DFT results

compound  space group  system  functional  remark  result  lab value
CaSb2S4  C2, No. 5  -  r²SCAN+rVV10  -  K0 30 GPa  -
Zr3AlC2 MAX phase  -  -  r²SCAN  -  rms vibrational amplitude of zirconium in the c direction at 298 K 0.056 Å; 298 K rms displacement ⟨u_⊥c²⟩^(1/2) of zirconium atoms 0.052 Å; rms vibrational amplitude of aluminum in the c direction at 298 K 0.065 Å; 298 K rms displacement ⟨u_⊥c²⟩^(1/2) of aluminum atoms 0.166 Å; rms vibrational amplitude of carbon in the c direction at 298 K 0.067 Å; 298 K rms displacement ⟨u_⊥c²⟩^(1/2) of carbon atoms 0.061 Å  -
WMo2CrC4  Cm  -  SevenNet-l3i5 (machine-learned potential)  -  formation enthalpy -0.07 eV per atom  -
SrPd4Cu2Ga  R-3m, No. 166  -  r²SCAN  -  plasma energy 4.07 eV; r.m.s. Fermi speed 6.32 ×10⁵ m/s; resistivity–mean free path product (ρλ) 19.7 ×10⁻¹⁶ Ω m²; plasma frequency along the direction where it is lowest 3.03 eV; ωp,max 4.50 eV; resistivity–mean free path product along the best axis 16.7 ×10⁻¹⁶ Ω m²  -
monoclinic MnV2O6  -  -  derived from the RPA on the spins' coupling (on r²SCAN+U's orbitals)  too small to rank the orders  absolute RPA energy difference between the ferromagnetic state and the lowest-energy competing magnetic order 0.0 meV per magnetic atom  -
CaNpRh5P2  P4/mmm, No. 123  -  r²SCAN  -  3p orbital population per P atom (occupied states) 3.6; P 3p-band center vs. EF (occupied states) -5.04 eV  -
YNi4Sb2  P42/mnm, No. 136  -  r²SCAN  -  DOS(EF) 0.65 per eV per atom  -
As40Te42Se18 glass  -  -  r²SCAN+rVV10  a learned potential made the glass  cv (harmonic, 500 K) 0.252 J/(g K); cv (harmonic, 600 K) 0.253 J/(g K)  -
Li2SnCl6  P-31m, No. 162  -  r²SCAN+rVV10 shifted to the HSE06 gap  -  direct-transition absorption onset at α = 1 × 10⁴ cm⁻¹ 4.39 eV; theoretical absorption onset energy minus bandgap 0.07 eV; direct-transition absorption onset at α = 10 × 10⁴ cm⁻¹ 4.92 eV; direct absorption coefficient at 589 nm 0.00 per μm; η_max of an ideal 0.5 μm thick solar cell (direct transitions only) 0.0 %  -
Ga4SbBi3  R3m, No. 160  under +1.12% shear between [1-100] and [0001]  r²SCAN  doubtful: the differences between the cells may be largely numerical noise or rounding  d_min(Ga–first shell) 2.664 Å; longest Ga bond length in the first coordination shell 2.751 Å  -
Cu2Ta2Se5  P2, No. 3  -  r²SCAN+rVV10  -  V/N 22.6 Å³ per atom  -
CsGaTe2  C2, No. 5  -  PET-OMAD-S (machine-learned potential)  -  lowest q = 0 optical phonon frequency ν_opt (minus sign if imaginary) 17.37 cm-1  -
Mg3PtAu2  P4/mmm, No. 123  -  r²SCAN  -  K0 103 GPa  -
NiSi  C2/c, No. 15  -  SevenNet-l3i5 (machine-learned potential)  -  formation enthalpy -0.33 eV per atom  NiSi (Pnma): formation enthalpy -89.6 kJ/mol (298 K)
Cu3AuAg6  C2  -  SevenNet-l3i5 (machine-learned potential)  -  V/N 16.3 Å³ per atom  -
Sc2SiSe  P4/mmm, No. 123  -  r²SCAN  -  formation enthalpy -1.31 eV per atom  -
NaMgSbCl6  P-31c, No. 163  -  r²SCAN+rVV10 shifted to the HSE06 gap  -  n(0) 1.93; ε_inf 3.74; real part of the complex refractive index at 589 nm 2.00; long-wavelength Δn 0.052; refractive-index anisotropy at 589 nm 0.056; Abbe number 18  -
Li5Nb6O18  P1, No. 1  -  r²SCAN  -  theoretical bandgap 1.09 eV  -
Rh3Si4  Pnma, No. 62  -  r²SCAN  -  ⟨q_Bader⟩(Rh) -1.06 e; ⟨q_Bader⟩(Si) 0.80 e  -
Ca3(BO3)As  P63/mmc, No. 194  -  r²SCAN  -  pressure derivative of the highest mode frequency 9.2 cm-1/GPa; Grüneisen parameter of the highest-frequency mode 0.48; lowest mode Grüneisen constant from 50 cm-1 upwards -0.09; volumetric elastic modulus 68 GPa  -
Fe2NbIn  P4/mmm, No. 123  -  r²SCAN  -  maximum local spin magnetic moment μ_spin within a sphere 2.54 Bohr magnetons; E(best non-AM order) − E(best AM order) -126 meV per magnetic atom  -
Y3ScO6  Ia-3, No. 206  Sc interstitial, at the defect's most favorable μ limit  r²SCAN with HSE06 band edges  -  formation energy at the VBM for charge state +3 -9.43 eV; formation energy at the VBM for charge state +2 -5.71 eV; formation energy at the VBM for charge state +1 -1.27 eV; formation energy at the VBM for charge state 0 3.34 eV; formation energy at the VBM for charge state -1 8.16 eV; formation energy at the VBM for charge state -2 13.28 eV  -
ordered Ba0.5Sr0.5SnSe2  P2/m, No. 10  vacant Se site, crystallographic site 2n, (x, y, z) = (0.26, 0.5, 0.26)  DD-RSH-CAM  further charges may be stable; By its imaginary polar vibration the perfect crystal would distort at 0 K, and these numbers are for the undistorted form  (+2/0) charge transition level above the VBM 1.17 eV; (+2/0) charge transition level below the CBM 0.50 eV  -
LaIrSbO6  P312, No. 149  -4.5% equibiaxial strain in (0001), other strain components zero  vdW-DF2  -  theoretical bandgap 0.00 eV  -
ordered AlSBr0.5Cl0.5  Cm, No. 8  -  r²SCAN+rVV10 shifted to the HSE06 gap  -  n(0) 1.93; ε_inf 3.72; real part of the complex refractive index at 589 nm 1.97; long-wavelength Δn 0.077; refractive-index anisotropy at 589 nm 0.081; Abbe number 32  -
Cs2K2OBr2  I4/mmm  -  r²SCAN+rVV10  -  energy above the convex hull 0.0 meV/atom; cohesive energy (E_coh) 3.02 eV per atom; mass per unit volume 3.57 g/cm3  -
Li5Ti2V5O12  P1  -  r²SCAN+U  -  energy above the convex hull 3 meV/atom; mass per unit volume 4.39 g/cm3  -
ordered Sn0.75Ge0.25Te  R3m, No. 160  -  r²SCANh  -  theoretical smallest valence-to-conduction band separation at the same k-point 0.61 eV; mass per unit volume 6.08 g/cm3; E_hull (compound itself excluded from the hull) 21 meV/atom  -
Tl2AgSn3S8  R3m, No. 160  -  r²SCAN+rVV10  -  Ag-projected spin moment magnitude from a calculation with spin-orbit coupling 0.24 Bohr magnetons; total spin moment (SOC included) 1.00 μB per formula unit  -
Sr3Y(BO3)3  R-3, No. 148  n-type carriers  r²SCAN + SOC  -  Seebeck coefficient at 300 K and a carrier concentration of 1e+18 cm⁻³ -419 μV K⁻¹; Seebeck coefficient at 300 K and a carrier concentration of 1e+19 cm⁻³ -227 μV K⁻¹; Seebeck coefficient at 300 K and a carrier concentration of 1e+20 cm⁻³ -77 μV K⁻¹; Seebeck coefficient at 300 K and a carrier concentration of 1e+21 cm⁻³ -11 μV K⁻¹  -
LiFe3Ni12  P4/mmm, No. 123  (114) surface  r²SCAN  -  surface energy per unit area 2.15 J/m²  -
Zn3Ga2Al2  P-1  -  r²SCAN  -  imaginary part of the interband dielectric function at 0.5 eV 127; imaginary part of the interband dielectric function at 0.75 eV 95; imaginary part of the interband dielectric function at 1 eV 79; imaginary part of the interband dielectric function at 1.25 eV 48; imaginary part of the interband dielectric function at 1.5 eV 42; imaginary part of the interband dielectric function at 2 eV 27  -